Computed values

r²SCAN+rVV10 run on ZrPt6Cu [P4/mmm] finished: conventional cell volume = 122.1 Å³, number of atoms in the cell = 8, volume per atom = 15.27 Å³